DFT results

gamma-Ba<sub>4</sub>Ta<sub>2</sub>O<sub>9</sub> (#176) by r2SCAN → lattice vibrational free energy at 50 K 52 meV per atom, lattice vibrational free energy at 100 K 48 meV per atom, lattice vibrational free energy at 200 K 32 meV per atom, lattice vibrational free energy at 298 K 8 meV per atom, lattice vibrational free energy at 600 K -106 meV per atom, lattice vibrational free energy at 1000 K -314 meV per atom
monoclinic PbMnO<sub>3</sub> (#15) by r²SCAN+U → 2p-projected electron count per O site in the occupied bands 4.9, centre of gravity of the occupied O 2p states with respect to the top of the valence band -2.93 eV
orthorhombic CaAuCdIn (#36) by r2SCAN → intensity reflection coefficient at 450 nm 62 %, intensity reflection coefficient at 550 nm 56 %, intensity reflection coefficient at 633 nm 53 %, intensity reflection coefficient at 650 nm 54 %
triclinic C<sub>2</sub>H<sub>5</sub>Cd<sub>2</sub>N<sub>5</sub>O<sub>8</sub>S<sub>2</sub> (#2) by r²SCAN+rVV10 shifted to the HSE06 gap → n (λ = 589 nm, E at 22° to a) 1.63, index of refraction at 589 nm almost perpendicular to the ab-plane 1.77, principal refractive index at 589 nm (8° from b) 1.78
β-Al<sub>1.5</sub>In<sub>0.5</sub>O<sub>3</sub>/β-Al<sub>1.25</sub>In<sub>0.5</sub>Ga<sub>0.25</sub>O<sub>3</sub> heterostructure on a (−201) β-Al<sub>1.25</sub>In<sub>0.5</sub>Ga<sub>0.25</sub>O<sub>3</sub> substrate by a dielectric-dependent hybrid + SOC (remark: this method failed a lab check: barrier for holes) → valence band offset E<sub>v</sub>(first layer) − E<sub>v</sub>(second layer) -0.149 eV
orthorhombic Pd<sub>7</sub>Cu (#69) by HSE06 → volume 15 Å³/atom
non-crystalline (SiO<sub>2</sub>)<sub>0.7</sub>(GeO<sub>2</sub>)<sub>0.3</sub> by r2SCAN (remark: a learned potential made the glass) → low-frequency dielectric constant 4.356
YAgTeSe (P21) by r²SCAN+rVV10 → avg. on-site spring constant k of Ag 40 N/m, avg. on-site spring constant k of Y 101 N/m, avg. on-site spring constant k of Te 102 N/m, avg. on-site spring constant k of Se 91 N/m
tetragonal Na<sub>2</sub>MgGeTe<sub>4</sub> (#121) by AFQMC on the volume (with the RPA's size correction) → B<sub>0</sub> (AFQMC) 22.8 GPa, volume from auxiliary-field quantum Monte Carlo 29.34 Å³/atom, relative AFQMC correction to the equilibrium volume -2.5 %
orthorhombic La<sub>2</sub>Zn<sub>3</sub> (#43) by r2SCAN → mean Bader atomic volume of lanthanum 25.9 Å³, mean Bader atomic volume of zinc 22.4 Å³
tungsten(110)–orthorhombic perovskite-type sodium tantalate (120) interface by r²SCAN+rVV10 (remark: this method failed a lab check: a work of adhesion's change between two substrates) → interfacial work of separation 1.64 J m-2, adhesion work (no more than twice the surface energy of the metal) 1.64 J m-2, contact angle θ 125 deg
trigonal SrMg<sub>5</sub>P<sub>4</sub> (#164), (11-20) face, 8.4 Å thick film by HISS (remark: doubtful: it includes the strain energy of another functional's geometry) → surface energy σ 0.9 J m-2
trigonal LaSiI (#164) by r²SCAN, for the best-conducting or the mean polarisation (remark: above a zero of ε1 at 2.15 eV that is too damped to count) → lowest plasmon resonance energy (max-conductivity or avg. polarization) 14.82 eV
cubic Ru<sub>3</sub>Sn<sub>7</sub> (#229) by r2SCAN → DOS(E<sub>F</sub>) (with SOC) 0.40 per eV per atom
K2PdI2Br2 (Pmm2) by r²SCAN+rVV10 → E(VB) − E(VB−1) 0.03 eV
tetragonal Mg<sub>5</sub>CuZn<sub>4</sub> (#123) by r2SCAN → average QTAIM charge of Mg 1.55 e, average QTAIM charge of Cu -1.68 e, average QTAIM charge of Zn -1.51 e